Computed values

r2SCAN+rVV10 gives CaLa2IrO6 (space group P21/m) a heat of formation of -2.8 eV atom⁻¹. rMS-RPBEl predicts that AcAgTeO6 (space group P312) has a heat of formation of -1.3 eV atom⁻¹. r2SCAN gives Ti2V4C3P3 (space group C2/c) a heat of formation of -0.9 eV atom⁻¹. r2SCAN gives the Ti-Ta-W compound TiTaW (space group P3m1) a heat of formation of 0.0 eV atom⁻¹. SOGGA11 predicts that C6H14As4O4Te2 (space group P-1) (remark: doubtful: it includes the strain energy of another functional's geometry) has a heat of formation of 0.1 eV atom⁻¹. SOGGA gives Ti5AgIn4 (space group P4/mmm) a heat of formation of -0.2 eV atom⁻¹. r2SCAN predicts that BaCaGe2O6 (space group C2/c) (no spin) has a heat of formation of -2.4 eV atom⁻¹. r2SCAN+rVV10 gives RhSbTe4 (space group P2/m) a heat of formation of -0.3 eV atom⁻¹. r2SCAN predicts that the scandium zirconium copper germanide Sc2ZrCu4Ge4 (space group Immm) has a heat of formation of -0.6 eV atom⁻¹. r2SCAN gives Ti7NbN8 (space group R-3m) a heat of formation of -1.9 eV atom⁻¹. r2SCAN gives Y2Al (space group P63/mmc) a heat of formation of -0.3 eV atom⁻¹. r2SCAN+rVV10 predicts that CsZr9N12 (space group C2/m) has a heat of formation of -1.7 eV atom⁻¹. r2SCAN predicts that SrMgP3O2N5 (space group P21/c) has a heat of formation of -1.6 eV atom⁻¹. r2SCAN+rVV10 predicts that Hf5S6Te4 (space group P3m1) (remark: doubtful: it includes the strain energy of another functional's geometry) has a heat of formation of -1.5 eV atom⁻¹. r2SCAN+rVV10 predicts that CaSn(CO3)2 (space group P2_1) has a heat of formation of -1.9 eV atom⁻¹. r2SCAN+rVV10 gives aluminum orthophosphate (space group I-4) a heat of formation of -2.8 eV atom⁻¹. In experiments on AlPO4 (phase not stated), the formation enthalpy is -1733.8 kJ/mol (single crystal, 298 K). r2SCAN predicts that Ba2ZnBi2 (space group Ibam) has a heat of formation of -0.9 eV atom⁻¹. PBEsol gives CsRb2Ag3AsP (space group R3m) a heat of formation of -0.3 eV atom⁻¹. r2SCAN+rVV10 gives 2H-TaSe2 (space group P63/mmc) a heat of formation of -0.9 eV atom⁻¹. SevenNet-l3i5 (machine-learned potential) predicts that Rb2MnCl5Br (space group I4mm) has a heat of formation of -1.4 eV atom⁻¹. r2SCAN gives LaCN2F (space group P2_1/m) a heat of formation of -2.0 eV atom⁻¹. r2SCAN+rVV10 predicts that brushite CaHPO4·2H2O has a heat of formation of -1.9 eV atom⁻¹. In experiments on it, the formation enthalpy is -2403.6 kJ/mol for CaHPO4(H2O)2, or -1.9163 eV/atom (single crystal, 298 K). r2SCAN gives the cesium vanadium iodide CsVI6 (space group F-43m) a heat of formation of -0.9 eV atom⁻¹. r2SCAN predicts that the copper manganese gallium sulfide CuMn4GaS8 (space group F-43m) has a heat of formation of -0.8 eV atom⁻¹. PBEsol predicts that SnGe9 (space group I-4m2) has a heat of formation of 0.0 eV atom⁻¹. r2SCAN predicts that the iron gallium nitride FeGa2N3 (space group I-4m2) has a heat of formation of -0.4 eV atom⁻¹. r2SCAN+SOC gives La2AgSn3 (space group Cm) a heat of formation of -0.7 eV atom⁻¹. PBEsol gives Mn2Ag5Ga (space group Pbam) (remark: not the ground state) a heat of formation of 0.2 eV atom⁻¹. r2SCAN gives the thallium bismuth gallium oxide TlBi2GaO6 (space group R3) a heat of formation of -1.3 eV atom⁻¹. MS1 predicts that TiSnSeTe3 (space group P3m1) (remark: doubtful: it includes the strain energy of another functional's geometry) has a heat of formation of -0.3 eV atom⁻¹. r2SCAN predicts that the Nb-Mo compound Nb5Mo (space group C2/m) has a heat of formation of 0.0 eV atom⁻¹. r2SCAN predicts that KAmW2O8 (space group C2/m) has a heat of formation of -2.6 eV atom⁻¹.